r²SCAN predicts that RuAuO3 (Pmmm, orthorhombic) has a unit cell volume (5 atoms) of 59.44 Å³.
r²SCAN gives FeSbAs (Pmn21, orthorhombic) a unit cell volume (Z = 2) of 110.8 Å³.
r²SCAN+rVV10 gives CdAl2Sb2Te (P3m1, trigonal) a unit cell volume of 184.6 Å³ and a number of atoms in the cell of 6.
PET-OMat-S (machine-learned potential) gives Sc2InAl2N5 (C2/m, monoclinic) a unit cell volume of 213.1 Å³, a number of atoms in the cell of 20 and a volume per atom of 10.66 Å³.
PBE gives SrNi12B6 (R-3m) a unit cell volume (hexagonal axes) of 593.4 Å³ and a number of atoms in the cell of 57.
HSE06 predicts that Rb3Fe2GaO6 (P21, monoclinic) has a unit cell volume of 821.3 Å³ and a number of atoms in the cell of 48.
HSE06 gives Nb5Zn (Cmmm, orthorhombic) a unit cell volume (12 atoms) of 207.0 Å³ and a volume per atom of 17.25 Å³.
r²SCAN gives FeGa3 (P42/mnm, tetragonal) a unit cell volume of 248.5 Å³ and a number of formula units Z of 4.